DFT results

When a H$_\text{i}$ center in Li$_4$Cd$_2$SnGeO$_8$ (Pm, monoclinic) is calculated with the study of a defect in DD-RSH-CAM (with r²SCAN's lattice and size correction), the DD-RSH-CAM donor ionization energy is 0.28 eV, the acceptor charge transition level (CTL) of the defect above E$_V$ in DD-RSH-CAM is 5.18 eV, the distance of the deepest charge transition level from the closer band edge, calculated with DD-RSH-CAM is 0.28 eV and the ΔE$_{form}$(H_i, q = +1, E$_F$ = E$_{VBM}$) from DD-RSH-CAM with a H$_2$(g) reservoir is -3.49 eV.